Computed values

perturbation theory (r2SCAN) predicts that Si2C (disilicon carbide) (space group P4_2/ncm) (temperature: 900, bands: hse06, carriers: holes, doping: 19) has a high-frequency dielectric constant ε_∞ used in the AMSET calculation of 9.2.
perturbation theory (r2SCAN) predicts that La3Au3Sb4 (space group I-43d) has a high-frequency dielectric constant ε_∞ used in the AMSET calculation of 22.5.